DFT results

Q: What does r2SCAN+rVV10 give for HgNpCl5 in P-1, No. 2?
A: The electron mass within layers is 13 m_e, the electron density of states mass is 5.8 m_e, the effective density of conduction states at 300 K is 3.5e+20 per cm³, the distance to the next conduction band of its spin is 0.03 eV, the distance to the conduction bottom of the other spin is 0.59 eV and the hole mass is 31 m_e.

Task: estimate the r2SCAN+rVV10 result for YInTe3 in Ama2.
Answer: electron mass within layers 0.28 m_e, electron density of states mass 0.48 m_e, effective density of conduction states at 300 K 8.3e+18 per cm³, distance to the next conduction band 0.00 eV, hole mass 0.44 m_e and hole mass within layers 0.33 m_e

Task: estimate the r2SCAN+rVV10 result for PbO in Aem2, No. 39.
Answer: electron mass within layers 0.27 m_e, electron density of states mass 0.85 m_e, effective density of conduction states at 300 K 2e+19 per cm³, distance to the next conduction band 1.09 eV, hole mass 1.8 m_e and hole mass within layers 2.3 m_e

Q: What does r2SCAN+rVV10 give for LiTlSnS2 in C2/m, No. 12?
A: The electron mass within layers is 0.48 m_e, the electron density of states mass is 1.7 m_e, the effective density of conduction states at 300 K is 5.5e+19 per cm³, the distance to the next conduction band is 0.06 eV, the hole mass is 0.34 m_e and the hole mass within layers is 0.32 m_e.

Q: What does r2SCAN+rVV10 give for SbBO3 in P-1, No. 2?
A: The electron mass within layers is 1.1 m_e, the electron density of states mass is 1.8 m_e, the effective density of conduction states at 300 K is 6.2e+19 per cm³, the distance to the next conduction band is 0.52 eV, the hole mass is 0.92 m_e and the hole mass within layers is 0.83 m_e.